Computed values

With r²SCAN, we obtain for SrMg9Zn3 in C2/m a bulk modulus of 42 GPa.
With r²SCAN, we obtain for Sc2Pd2In in P4/mbm a states at the Fermi level per eV per atom of its element (Sc 3d) of 0.56, a states at the Fermi level per eV per atom of its element (Pd 4d) of 0.090, a states at the Fermi level per eV per atom of its element (In 5s) of 0.029 and a states at the Fermi level per eV per atom of its element (In 5p) of 0.45.